DFT results

r2SCAN+rVV10 predicts that a-Ti-La-Al-O (cation ratio Ti:La:Al = 57:31:12) (remark: a learned potential made the glass) has a mean Born charge (Al) of 3.05 e, a mean Born charge (La) of 4.38 e, a mean Born charge (O) of -2.49 e and a mean Born charge (Ti) of 4.77 e.
r2SCAN+rVV10 predicts that amorphous P-doped Al2O3 (22 cation % P) (remark: a learned potential made the glass) has a mean Born charge (Al) of 2.77 e, a mean Born charge (O) of -1.70 e and a mean Born charge (P) of 3.53 e.